crystal, space group, system, method, result, experiment
MAX-phase niobium gallium carbide (Nb2GaC), -, -, r2SCAN, isobaric heat capacity at room temperature 84.8 J/(mol K); heat capacity per unit mass at room temperature 0.317 J/(g K); electronic heat capacity 1.2 J/(mol K), -
Cm2AsS, R-3m, -, r2SCAN, ΔE_hull 0.0 meV/atom; cohesive energy E_c 5.25 eV atom⁻¹; density of states at the Fermi energy 0.40 per eV per atom; bare electronic specific heat coefficient γ 1.13 ×10⁻⁴ k_B/K per atom; crystal density 10.26 g/cm³; M_tot 0.00 μB per formula unit, -
LaRhAs, I41md, -1.5% biaxial strain in the (001) plane, PBEsol+DMFT, γ 4.176 mJ/(mol K²), -
orthorhombic intermetallic Mg2RuIn, No. 71, -, r2SCAN, ΔE_hull 48 meV/atom; cohesive energy E_c 3.14 eV atom⁻¹; density of states at the Fermi energy 0.25 per eV per atom; bare electronic specific heat coefficient γ 2.40 mJ/(mol K²); crystal density 6.17 g/cm³, -
tetragonal vanadium gallium carbide (V6Ga2C), No. 139, -, r2SCAN, ΔE_hull 62 meV/atom; cohesive energy E_c 4.93 eV atom⁻¹; density of states at the Fermi energy 0.42 per eV per atom; bare electronic specific heat coefficient γ 9.00 mJ/(mol K²); crystal density 6.59 g/cm³, -
monoclinic Sc6SnAs3P2, No. 12, -, r2SCAN, ΔE_hull 77 meV/atom; cohesive energy E_c 4.97 eV atom⁻¹; density of states at the Fermi energy 0.22 per eV per atom; bare electronic specific heat coefficient γ 6.4 mJ/(mol K²); crystal density 4.51 g/cm³; spin-orbit-corrected formation energy per atom -1.401 eV atom⁻¹, -
orthorhombic hafnium tantalum germanide (HfTaGe), No. 62, -, r2SCAN, ΔE_hull 0.0 meV/atom; cohesive energy E_c 6.71 eV atom⁻¹; density of states at the Fermi energy 0.44 per eV per atom; bare electronic specific heat coefficient γ 3.09 mJ/(mol K²); crystal density 13.23 g/cm³; spin-orbit-corrected formation energy per atom -0.644 eV atom⁻¹, -
Eu2TaN3, Cmc21, -, r2SCAN, ΔE_hull 0.0 meV/atom; cohesive energy E_c 5.88 eV atom⁻¹; density of states at the Fermi energy 0.07 per eV per atom; bare electronic specific heat coefficient γ 1.02 mJ/(mol K²); crystal density 8.22 g/cm³; spin-orbit-corrected formation energy per atom -1.432 eV atom⁻¹, -
monoclinic intermetallic Sc4CoAu, No. 15, -, r2SCAN, ΔE_hull 50 meV/atom; cohesive energy E_c 4.45 eV atom⁻¹; density of states at the Fermi energy 0.87 per eV per atom; bare electronic specific heat coefficient γ 12.24 mJ/(mol K²); crystal density 5.94 g/cm³; spin-orbit-corrected formation energy per atom -0.424 eV atom⁻¹, -
hexagonal SrTiAsO, No. 186, -, r2SCAN, ΔE_hull 110 meV/atom; cohesive energy E_c 5.10 eV atom⁻¹; density of states at the Fermi energy 0.19 per eV per atom; bare electronic specific heat coefficient γ 1.84 mJ/(mol K²); crystal density 4.37 g/cm³, -
orthorhombic lanthanum gold sulfide (LaAuS2), No. 58, -, PBEsol, lowest q = 0 optical phonon frequency ν_opt (minus sign if imaginary) 32.76 cm⁻¹; mean high-frequency relative permittivity 8.132; average linear CTE at room temperature 8.025 ppm/K; average Grüneisen parameter at room temperature 0.771; C_P(T = 300 K) 93.76 J/(mol K); absolute entropy at 298.15 K 162.36 J/(mol K), -
rhombohedral Y8SiTe4S3, No. 166, -, r2SCAN+rVV10, ΔE_hull 20 meV/atom; cohesive energy E_c 5.49 eV atom⁻¹; density of states at the Fermi energy 0.40 per eV per atom; bare electronic specific heat coefficient γ 15.0 mJ/(mol K²); crystal density 5.51 g/cm³; spin-orbit-corrected formation energy per atom -1.806 eV atom⁻¹, -
tetragonal intermetallic SrMg9Ir2, No. 141, -, r2SCAN, ΔE_hull 32 meV/atom; cohesive energy E_c 2.86 eV atom⁻¹; density of states at the Fermi energy 0.41 per eV per atom; bare electronic specific heat coefficient γ 11.6 mJ/(mol K²); crystal density 4.45 g/cm³; spin-orbit-corrected formation energy per atom -0.227 eV atom⁻¹, -
B2 MgAg, No. 221, -, "r2SCAN, harmonic, at constant volume", harmonic heat capacity at 298 K by r2SCAN 47.2 J/(mol K), heat capacity 50.2 J/(mol K) (298 K)
tetragonal barium copper gold oxide (Ba2CuAuO4), No. 123, -, r2SCAN, S_vib(50 K) 29.6 J/(mol K); S_vib(100 K) 84.8 J/(mol K); S_vib(200 K) 176.0 J/(mol K); S_vib(298 K) 242.4 J/(mol K); S_vib(600 K) 372.0 J/(mol K); S_vib(1000 K) 472.0 J/(mol K), -
monoclinic WSi15C16, No. 8, element: W, "a learned potential, harmonic, on a structure that the potential relaxed and DFT didn't", "upper-to-lower edge frequency ratio of the lowest phonon band gap (machine-learning potential, 1 if no gap) 1.14; ZPE (MLIP) 108.5 meV/atom; harmonic lattice entropy at 298 K from ML force field phonons 294 J/(mol K); W-projected average phonon frequency ⟨ω⟩ (ML potential) 145 cm⁻¹; rms displacement of W along one axis at 298 K from a machine-learned potential 0.057 Å", -